First-principles data

Task: estimate the PET-OMAD-S (machine-learned potential) result for AlIn2P2Sb in I-4m2.
Answer: average volume per atom 26 Å^3/atom

Task: estimate the PBEsol result for Al2PtIr in P4/mmm.
Answer: average volume per atom 14 Å^3/atom